crystal  symmetry  method  total magnetic moment [μB/formula unit]
intermetallic Ba3MgAu5  Pmmn  r2SCAN  0.00